Computed values

| crystal | symmetry | method | E<sub>hull</sub> [meV per atom] | cohesive energy E<sub>c</sub> [eV/atom] | electronic density of states at the Fermi level N(E<sub>F</sub>) [per eV per atom] | Sommerfeld constant without mass enhancement [mJ/(mol K²)] | mass per unit volume [g/cm^3] | ΔE<sub>f</sub> with SOC [eV/atom] |
|---|---|---|---|---|---|---|---|---|
| NbV2W3Mo6 | Cmmm | r²SCAN | 51 | 6.18 | 0.42 | 12.0 | 11.81 | -0.054 |
| tetragonal Ag<sub>2</sub>AuIn | I-4m2 | r²SCAN | 28 | 3.01 | 0.27 | 2.56 | 11.94 | -0.121 |